Calculated properties

| Formula | Symmetry | Method | Result |
|---|---|---|---|
| RbTlWO4 | C2/c | r2SCAN meta-GGA | volume of the conventional unit cell (Z = 4) 569.5 Å³ |
| tetragonal LaScGa$_{2}$ | P4/mmm, tetragonal | HSE06 hybrid DFT | volume of the conventional unit cell 90.31 Å³; number of formula units Z 1 |
| Sr4Ca6(O2)(PO4)6 | P-3 | r2SCAN meta-GGA | volume of the conventional unit cell 547.7 Å³; number of formula units Z 1 |
| wolframite-type indium tantalate | - | SevenNet-l3i5 (machine-learned potential) | volume of the conventional unit cell (12 atoms) 150.4 Å³ |
| tetragonal AuAlS$_{2}$ | I4/mcm, tetragonal | r2SCAN meta-GGA | volume of the conventional unit cell (Z = 4) 311.9 Å³ |
| monoclinic Na$_{12}$Nb$_{4}$O$_{15}$(O$_{2}$) | Cm, monoclinic | HSE06 hybrid DFT | volume of the conventional unit cell 813.1 Å³; number of formula units Z 2 |
| hexagonal NbS$_{2}$ (niobium disulfide) | P6$_{3}$/mmc, hexagonal | vdW-DF3-opt1 | volume of the conventional unit cell (12 atoms) 223.0 Å³ |
| tetragonal NiPdHg$_{2}$ | P4/mmm, tetragonal | PET-OMat-S (machine-learned potential) | volume of the conventional unit cell (Z = 1) 67.95 Å³ |
| orthorhombic GeSiS | P222$_{1}$, orthorhombic | r2SCAN+rVV10 | volume of the conventional unit cell 1465 Å³; number of formula units Z 22 |
| orthorhombic Cu$_{2}$GeTe$_{3}$ (copper germanium telluride) | Imm2, orthorhombic | DFT (PBEsol) | volume of the conventional unit cell (Z = 2) 314.8 Å³ |
| trigonal TiCo$_{2}$PdSi$_{5}$ | P3m1, trigonal | PET-OMat-S (machine-learned potential) | volume of the conventional unit cell 129.0 Å³; number of formula units Z 1 |
| 2H-molybdenum ditelluride | - | rev-vdW-DF2 | volume of the conventional unit cell (Z = 2) 152.1 Å³ |
| orthorhombic Ti$_{4}$VMo | Amm2, orthorhombic | r2SCAN meta-GGA | volume of the conventional unit cell (Z = 2) 193.0 Å³; volume per atom 16.09 Å³ |
| trigonal InAl$_{4}$GaAs$_{6}$ | P3m1, trigonal | GFN1-xTB (tight binding) | volume of the conventional unit cell 271.9 Å³; number of formula units Z 1 |
| monoclinic Al$_{2}$TeSeCl$_{2}$ | Cm, monoclinic | r2SCAN+rVV10 | volume of the conventional unit cell (Z = 2) 343.2 Å³ |
| Sr2NbTiO6 | P4/mmm | DFT (PBE) | volume of the conventional unit cell (10 atoms) 128.4 Å³; volume per atom 12.84 Å³ |